Simulation summary

When nickel is calculated with RPBE, the unit cell volume is 44.73 Å³ and the number of atoms in the cell is 4.
When Hg2Zn2SeSTe2 (Pmm2, orthorhombic) is calculated with LDA, the unit cell volume is 424.5 Å³, the number of formula units Z is 2 and the volume per atom is 26.53 Å³.
We ran HSEsol+SOC on the zirconium hafnium copper nitride ZrHf2CuN (P4/mmm, tetragonal) and found that its unit cell volume is 81.75 Å³ and its number of formula units Z is 1.
We ran GGA-PBEsol on Si2SnGe (Fmm2, orthorhombic) and found that its unit cell volume is 404.3 Å³ and its number of atoms in the cell is 16.
When NaCaHfNbO6 (F-43m, cubic) is calculated with r²SCAN, the unit cell volume is 516.2 Å³, the number of formula units Z is 4 and the volume per atom is 12.90 Å³.
We ran GGA-PBE on Pb3HgMgTe5 (R3m) and found that its unit cell volume (hexagonal axes) is 971.9 Å³, its number of atoms in the cell is 30 and its volume per atom is 32.40 Å³.
We ran r2SCAN+rVV10 on the lanthanum nickel gold antimonide LaNi2Au3Sb4 (R-3m, rhombohedral) and found that its unit cell volume (hexagonal axes, Z = 3) is 686.7 Å³ and its volume per atom is 22.89 Å³.
When AlB2-type ZrB2 (P6/mmm) is calculated with PET-OMat-S (machine-learned potential), the unit cell volume is 30.89 Å³, the number of formula units Z is 1 and the volume per atom is 10.30 Å³.
When Sr2MgReS6 (I4/m) is calculated with GGA-PBEsol, the unit cell volume is 419.0 Å³ and the number of formula units Z is 2.
When Cs2HgGeSe4 (I-4, tetragonal) is calculated with GGA-PBEsol, the unit cell volume (Z = 2) is 536.2 Å³ and the volume per atom is 33.51 Å³.
We ran SevenNet-l3i5 (machine-learned potential) on MgNiIn intermetallic (Pnma, orthorhombic) and found that its unit cell volume (12 atoms) is 229.4 Å³ and its volume per atom is 19.12 Å³.
We ran r²SCAN on the copper scandium sulfide Cu2Sc3S3 (I4/mmm, tetragonal) and found that its unit cell volume (Z = 2) is 269.8 Å³.
We ran r²SCAN on the cesium cadmium gold sulfide CsCdAuS2 (Cmme, orthorhombic) and found that its unit cell volume is 576.2 Å³ and its number of atoms in the cell is 20.
We ran r²SCAN on Cs2SICl3Br2 (Fmm2, orthorhombic) and found that its unit cell volume (Z = 4) is 1240 Å³.
We ran r2SCAN+D3(BJ) on Mo4TeSSe6 (Cm, monoclinic) and found that its unit cell volume is 497.6 Å³, its number of atoms in the cell is 24 and its volume per atom is 20.74 Å³.
When the lithium magnesium gallium sulfide LiMg2GaS4 (I-4, tetragonal) is calculated with HSEsol, the unit cell volume (Z = 2) is 334.6 Å³ and the volume per atom is 20.91 Å³.